Simulation summary

r2SCAN and HSE06 gives Gd3Y5O12 [P1] a maximum squared thickness-shear coupling factor of 0.0 %, a largest thin-film piezoelectric coefficient e31,f of 0.01 C/m² and a (e31,f²/ε)_max of 0 GPa.

DFT-r2SCAN gives Lu4Zr3O12 (lutetium zirconium oxide) [#1] a maximum squared thickness-shear coupling factor of 0.6 %, a largest thin-film piezoelectric coefficient e31,f of 0.41 C/m² and a (e31,f²/ε)_max of 0.8 GPa.

r2SCAN+rVV10 and r2SCAN gives InSbTe3 [#160] a maximum squared thickness-shear coupling factor of 47.1 %, a largest thin-film piezoelectric coefficient e31,f of 4.63 C/m² and a (e31,f²/ε)_max of 16.3 GPa.

DFT-r2SCAN gives AsO4Tl3 [#173] a maximum squared thickness-shear coupling factor of 2.0 %, a largest thin-film piezoelectric coefficient e31,f of 0.21 C/m² and a (e31,f²/ε)_max of 0.41 GPa.

r2SCAN+rVV10 and r2SCAN predicts that SeTe2 [#186] has a maximum squared thickness-shear coupling factor of 10.8 %, a largest thin-film piezoelectric coefficient e31,f of 1.62 C/m² and a (e31,f²/ε)_max of 2.8 GPa.

r2SCAN+rVV10 and r2SCAN gives Ag2HgGeTe2S2 [C2] a maximum squared thickness-shear coupling factor of 10.5 %, a largest thin-film piezoelectric coefficient e31,f of 0.53 C/m² and a (e31,f²/ε)_max of 2.0 GPa.

DFT-r2SCAN gives F2NaO2V [#4] a maximum squared thickness-shear coupling factor of 16.1 %, a largest thin-film piezoelectric coefficient e31,f of 1.13 C/m² and a (e31,f²/ε)_max of 12.0 GPa.

r2SCAN+rVV10 and r2SCAN predicts that Ag3S2SbSe2 [#5] has a maximum squared thickness-shear coupling factor of 4.1 %, a largest thin-film piezoelectric coefficient e31,f of 0.44 C/m² and a (e31,f²/ε)_max of 1.7 GPa.

r2SCAN+rVV10 and r2SCAN gives AgIn5Se8 (silver indium selenide) [#111] a maximum squared thickness-shear coupling factor of 2.9 %, a largest thin-film piezoelectric coefficient e31,f of 0.29 C/m² and a (e31,f²/ε)_max of 0.9 GPa.

r2SCAN+rVV10 and r2SCAN predicts that defect chalcopyrite CdGa2Se4 [I-4] has a maximum squared thickness-shear coupling factor of 1.3 %, a largest thin-film piezoelectric coefficient e31,f of 0.19 C/m² and a (e31,f²/ε)_max of 0.43 GPa.

DFT-r2SCAN gives Al3B4NdO12 [#155] a maximum squared thickness-shear coupling factor of 11.6 %, a largest thin-film piezoelectric coefficient e31,f of 1.58 C/m² and a (e31,f²/ε)_max of 28.7 GPa.

r2SCAN+rVV10 and HSE06 gives C3H10Mn2N2Se2 [#36] a maximum squared thickness-shear coupling factor of 2.5 %, a largest thin-film piezoelectric coefficient e31,f of 0.14 C/m² and a (e31,f²/ε)_max of 0.4 GPa.

r2SCAN+rVV10 and r2SCAN gives CdInPS [#160] a maximum squared thickness-shear coupling factor of 1.2 %, a largest thin-film piezoelectric coefficient e31,f of 0.20 C/m² and a (e31,f²/ε)_max of 0.4 GPa.

DFT-r2SCAN predicts that BaAlH5 (barium aluminum hydride) [#33] has a maximum squared thickness-shear coupling factor of 6.6 %, a largest thin-film piezoelectric coefficient e31,f of 0.65 C/m² and a (e31,f²/ε)_max of 3.2 GPa.

DFT-r2SCAN gives N2O3Ti3 [#8] a maximum squared thickness-shear coupling factor of 0.4 %, a largest thin-film piezoelectric coefficient e31,f of 0.55 C/m² and a (e31,f²/ε)_max of 1.4 GPa.

DFT-r2SCAN gives ordered Mg0.25Zn0.75S [#215] a maximum squared thickness-shear coupling factor of 1.1 %, a largest thin-film piezoelectric coefficient e31,f of 0.18 C/m² and a (e31,f²/ε)_max of 0.5 GPa.

r2SCAN+rVV10 and r2SCAN predicts that Ag2BaS3SeSn [#1] has a maximum squared thickness-shear coupling factor of 1.4 %, a largest thin-film piezoelectric coefficient e31,f of 0.26 C/m² and a (e31,f²/ε)_max of 0.68 GPa.

r2SCAN+rVV10 and HSE06 gives Sr2MnAs2 (strontium manganese arsenide) [#36] a maximum squared thickness-shear coupling factor of 8.2 %, a largest thin-film piezoelectric coefficient e31,f of 0.71 C/m² and a (e31,f²/ε)_max of 3.9 GPa.

r2SCAN+rVV10 and r2SCAN predicts that ordered CdTe0.75Se0.25 [#215] has a maximum squared thickness-shear coupling factor of 0.6 %, a largest thin-film piezoelectric coefficient e31,f of 0.12 C/m² and a (e31,f²/ε)_max of 0.2 GPa.

DFT-r2SCAN gives kiddcreekite (Cu6S8SnW) a maximum squared thickness-shear coupling factor of 0.1 %, a largest thin-film piezoelectric coefficient e31,f of 0.04 C/m² and a (e31,f²/ε)_max of 0 GPa.

DFT-r2SCAN gives HfZr2Ni4Bi4 [I-42m] a maximum squared thickness-shear coupling factor of 0.2 %, a largest thin-film piezoelectric coefficient e31,f of 0.16 C/m² and a (e31,f²/ε)_max of 0.12 GPa.

DFT-r2SCAN predicts that B2S2Se [#109] has a maximum squared thickness-shear coupling factor of 0.4 %, a largest thin-film piezoelectric coefficient e31,f of 0.17 C/m² and a (e31,f²/ε)_max of 0.46 GPa.

DFT-r2SCAN predicts that LaMgAuP2 [P3m1] has a maximum squared thickness-shear coupling factor of 3.7 %, a largest thin-film piezoelectric coefficient e31,f of 0.88 C/m² and a (e31,f²/ε)_max of 3.8 GPa.

r2SCAN+rVV10 and r2SCAN gives ordered Mg0.8Cd0.2Te [#156] a maximum squared thickness-shear coupling factor of 2.2 %, a largest thin-film piezoelectric coefficient e31,f of 0.23 C/m² and a (e31,f²/ε)_max of 0.7 GPa.

DFT-r2SCAN predicts that AlCuSTe [#24] has a maximum squared thickness-shear coupling factor of 0.0 %, a largest thin-film piezoelectric coefficient e31,f of 0.04 C/m² and a (e31,f²/ε)_max of 0.02 GPa.

DFT-r2SCAN gives BGeLaO5 stillwellite [#144] a maximum squared thickness-shear coupling factor of 1.1 %, a largest thin-film piezoelectric coefficient e31,f of 0.41 C/m² and a (e31,f²/ε)_max of 1.7 GPa.

r2SCAN+rVV10 and r2SCAN gives MgAl2Se4 [I-42m] a maximum squared thickness-shear coupling factor of 1.6 %, a largest thin-film piezoelectric coefficient e31,f of 0.18 C/m² and a (e31,f²/ε)_max of 0.53 GPa.